Formula, Space group, System, Method, Result
ZrTeSeS, "P21/m, monoclinic", temp. 300 K, r2SCAN+rVV10, median mean free path Λ of thermal energy carriers 41 nm; median speed of heat-carrying phonons 2.1 km s⁻¹; κ-weighted median phonon relaxation time 17 ps
BiY3O3, "C2/m, monoclinic", temp. 300 K, r2SCAN meta-GGA, median mean free path Λ of thermal energy carriers 29 nm; median speed of heat-carrying phonons 2.4 km s⁻¹; κ-weighted median phonon relaxation time 11 ps
BaY2O4, Pnma, at 300 K, r2SCAN meta-GGA, median mean free path Λ of thermal energy carriers 32 nm; median speed of heat-carrying phonons 2.8 km s⁻¹; κ-weighted median phonon relaxation time 10 ps
MnOF, Imma, at 300 K, r2SCAN+U, median mean free path Λ of thermal energy carriers 30 nm; median speed of heat-carrying phonons 3.6 km s⁻¹; κ-weighted median phonon relaxation time 6.0 ps
Sr3Gd4O9, R3, at 300 K, r2SCAN meta-GGA, median mean free path Λ of thermal energy carriers 32 nm; median speed of heat-carrying phonons 2.6 km s⁻¹; κ-weighted median phonon relaxation time 9.3 ps
Sr4Mn3O10, Cmce, at 600 K, r2SCAN+U, median mean free path Λ of thermal energy carriers 2.0 nm; median speed of heat-carrying phonons 2.7 km s⁻¹; κ-weighted median phonon relaxation time 0.80 ps
L-SbOF, -, temp. 300 K, r2SCAN+rVV10, median mean free path Λ of thermal energy carriers 5.5 nm; median speed of heat-carrying phonons 2.2 km s⁻¹; κ-weighted median phonon relaxation time 2.4 ps
CrCoLa2O6, "P21/c, monoclinic", temp. 300 K, r2SCAN+U, median mean free path Λ of thermal energy carriers 42 nm; median speed of heat-carrying phonons 3.2 km s⁻¹; κ-weighted median phonon relaxation time 12 ps
BaSbF7, "P-1, triclinic", temp. 300 K, r2SCAN meta-GGA, median mean free path Λ of thermal energy carriers 3.5 nm; median speed of heat-carrying phonons 1.6 km s⁻¹; κ-weighted median phonon relaxation time 2.2 ps
Nb2MgO6, "Pbcn, orthorhombic", temp. 600 K, r2SCAN meta-GGA, median mean free path Λ of thermal energy carriers 15 nm; median speed of heat-carrying phonons 3.4 km s⁻¹; κ-weighted median phonon relaxation time 4.2 ps
OsLa2NaO6, "P21/c, monoclinic", temp. 300 K, r2SCAN meta-GGA, median mean free path Λ of thermal energy carriers 35 nm; median speed of heat-carrying phonons 2.6 km s⁻¹; κ-weighted median phonon relaxation time 12 ps
L10 FeNi, P4/mmm, at 600 K, r2SCAN meta-GGA, median mean free path Λ of thermal energy carriers 9.3 nm; median speed of heat-carrying phonons 2.8 km s⁻¹; κ-weighted median phonon relaxation time 3.0 ps
SbTeSe, "C2/m, monoclinic", temp. 300 K, r2SCAN+rVV10, median mean free path Λ of thermal energy carriers 18 nm; median speed of heat-carrying phonons 1.6 km s⁻¹; κ-weighted median phonon relaxation time 11 ps
BiAl2P, "I-42d, tetragonal", temp. 600 K, r2SCAN+rVV10, median mean free path Λ of thermal energy carriers 330 nm; median speed of heat-carrying phonons 2.4 km s⁻¹; κ-weighted median phonon relaxation time 120 ps
Sn2Ca3O7, "Cmc21, orthorhombic", temp. 300 K, r2SCAN meta-GGA, median mean free path Λ of thermal energy carriers 42 nm; median speed of heat-carrying phonons 3.3 km s⁻¹; κ-weighted median phonon relaxation time 11 ps
NiCa4O6, "R-3c, rhombohedral", temp. 600 K, r2SCAN+U, median mean free path Λ of thermal energy carriers 6.8 nm; median speed of heat-carrying phonons 3.8 km s⁻¹; κ-weighted median phonon relaxation time 1.8 ps
NdZnPO, R-3m, at 300 K, r2SCAN meta-GGA, median mean free path Λ of thermal energy carriers 88 nm; median speed of heat-carrying phonons 2.8 km s⁻¹; κ-weighted median phonon relaxation time 28 ps
AgSO4, P-1, at 300 K, r2SCAN meta-GGA, median mean free path Λ of thermal energy carriers 13 nm; median speed of heat-carrying phonons 2.5 km s⁻¹
SnPtSe, "P213, cubic", temp. 600 K, r2SCAN meta-GGA, median mean free path Λ of thermal energy carriers 62 nm; median speed of heat-carrying phonons 2.2 km s⁻¹; κ-weighted median phonon relaxation time 26 ps
Cr5B3, "I4/mcm, tetragonal", temp. 300 K, r2SCAN meta-GGA, median mean free path Λ of thermal energy carriers 150 nm; median speed of heat-carrying phonons 4.8 km s⁻¹; κ-weighted median phonon relaxation time 32 ps
Ba2InGaSe5, Cmc21, at 300 K, r2SCAN+rVV10, median mean free path Λ of thermal energy carriers 7.2 nm; median speed of heat-carrying phonons 1.6 km s⁻¹; κ-weighted median phonon relaxation time 4.6 ps
TiAg4Te4, "I-42m, tetragonal", temp. 300 K, r2SCAN+rVV10, median mean free path Λ of thermal energy carriers 36 nm; median speed of heat-carrying phonons 1.2 km s⁻¹; κ-weighted median phonon relaxation time 28 ps
Mg2GeSiN4, Pmn21, at 300 K, r2SCAN meta-GGA, median mean free path Λ of thermal energy carriers 250 nm; median speed of heat-carrying phonons 4.9 km s⁻¹; κ-weighted median phonon relaxation time 47 ps
sinhalite (AlMgBO4), -, temp. 600 K, r2SCAN meta-GGA, median mean free path Λ of thermal energy carriers 16 nm; median speed of heat-carrying phonons 5.5 km s⁻¹; κ-weighted median phonon relaxation time 2.6 ps